Crystal	Space group	Method	Net moment per formula unit [μB]
Al$_6$Ca$_2$O$_{11}$	P4$_2$/mnm	r2SCAN meta-GGA	0.00